Formula; Space group; System; Functional; Remark; Result
monoclinic Ba2SrGa2As4; C2/m; free holes; HSE06 + SOC; -; "thermopower at 900 K for a doping level of 1e+18 cm⁻³ -102 μV/K; thermopower at 900 K for a doping level of 1e+19 cm⁻³ 95 μV/K; thermopower at 900 K for a doping level of 1e+20 cm⁻³ 254 μV/K; thermopower at 900 K for a doping level of 1e+21 cm⁻³ 94 μV/K"
rhombohedral NiCoPd2Te6; R3; -; r2SCAN; -; formation enthalpy -0.19 eV per atom
tetragonal AgMg2InTe4; I-42m; temperature: 300; self-consistent phonons (a learned potential corrected by r2SCAN+rVV10, on DFT's structure as the potential relaxed it when warm); -; "lowest static phonon frequency in the supercell at 300 K (SCPH, r2SCAN-corrected potential) 21 cm-1; lowest cell-doubling ω_static (SCPH, 300 K, r2SCAN-corrected MLP) 26 cm-1; static frequency of the lowest Γ-point optical phonon at 300 K from SCPH with an r2SCAN-corrected potential 36 cm-1; static frequency of the softest zone-centre optic mode, when that mode is polar, from SCPH at 300 K using an r²SCAN-corrected interatomic potential 36 cm-1; SCPH anharmonicity parameter σ at T = 300 K with an interatomic potential corrected to the r2SCAN+rVV10 level 0.271; mean atomic volume at 300 K by SCPH with an r²SCAN-corrected machine-learned force field 33.63 Å³/atom"
KPrS2(0001)/Ge(110) heterointerface, coincidence cell 2; -; -; r2SCAN+rVV10 with HSE06 band edges; 4f levels left out; "valence band offset (KPrS2 relative to Ge) -0.447 eV; conduction band offset (KPrS2 relative to Ge) 1.96 eV"
rhombohedral AgIrF6; R-3; -; r2SCAN; -; largest sphere-integrated spin magnetisation 0.80 μ_B
Bi3O2S3; I4/mmm; holes; HSE06 + SOC; -; "thermopower at 900 K for a doping level of 1e+18 cm⁻³ -160 μV/K; thermopower at 900 K for a doping level of 1e+19 cm⁻³ -103 μV/K; thermopower at 900 K for a doping level of 1e+20 cm⁻³ 254 μV/K; thermopower at 900 K for a doping level of 1e+21 cm⁻³ 138 μV/K"
RbPt(SO4)2; P-1; at 600 K; r2SCAN; -; "median mean free path of heat carriers 2.4 nm; median heat-carrier speed 1.7 km s⁻¹; median lifetime of heat-carrying phonons 1.5 ps"
monoclinic Hf3Zn2Ga4; C2/m; -; r2SCAN; -; "minimum zinc–gallium bond distance d_min 2.43 Å; minimum hafnium–gallium bond distance d_min 2.88 Å"
monoclinic C2H3KS3; P21/c; free holes; r2SCAN + SOC; The holes are so heavy that they may hop rather than move in bands, which the calculation assumes; "thermopower at 900 K for a doping level of 1e+18 cm⁻³ 797 μV/K; thermopower at 900 K for a doping level of 1e+19 cm⁻³ 599 μV/K; thermopower at 900 K for a doping level of 1e+20 cm⁻³ 400 μV/K; thermopower at 900 K for a doping level of 1e+21 cm⁻³ 199 μV/K"
TaTiAlC; P63/mmc; statistically disordered mixed crystal; r2SCAN; -; formation enthalpy -0.73 eV per atom
cubic PbTiO3(110)/InGaO3(11-20) heterointerface; -; -; r2SCAN+rVV10 with HSE06 band edges; -; "valence band offset (PbTiO3 relative to InGaO3) 1.21 eV; conduction band offset (PbTiO3 relative to InGaO3) 0.623 eV"
orthorhombic Cd4Te3Se; Pmm2; free holes; HSE06 + SOC; -; "thermopower at 900 K for a doping level of 1e+18 cm⁻³ 622 μV/K; thermopower at 900 K for a doping level of 1e+19 cm⁻³ 426 μV/K; thermopower at 900 K for a doping level of 1e+20 cm⁻³ 237 μV/K; thermopower at 900 K for a doping level of 1e+21 cm⁻³ 82 μV/K"
FePt6Zn5; Immm; -; r2SCAN; -; "Drude plasma frequency 3.22 eV; rms band velocity at the Fermi level 4.75 ×10⁵ m/s; ρ·λ 25.4 ×10⁻¹⁶ Ω m²; minimum unscreened plasma frequency 2.15 eV; ħω_p (max) 4.16 eV; ρ0λ along the best axis 16.6 ×10⁻¹⁶ Ω m²"
YScW2C3; Cm; -; r2SCAN; -; "elastic stiffness constant C44 118 GPa; elastic stiffness constant C55 134 GPa; elastic stiffness constant C66 125 GPa; elastic stiffness constant C15 47.4 GPa; elastic stiffness constant C25 9.2 GPa; elastic stiffness constant C35 69.7 GPa"
Pm-3m Ca3SnO(100) on Fm-3m SrS(100); -; -; r2SCAN+rVV10; -; "interfacial work of separation 0.741 J m-2; shortest interatomic distance across the interface 2.47 Å; interface dipole 0.0622 eV"
tetragonal TaGa2Al; I4/mmm; -; PBEsol; -; "elastic stiffness constant C13 68.82 GPa; elastic stiffness constant C33 272.2 GPa; elastic stiffness constant C44 90.84 GPa; Hill-averaged Poisson ratio 0.217; longitudinal sound velocity vl (polycrystalline) 5.335 km s⁻¹; vt (polycrystal) 3.206 km s⁻¹"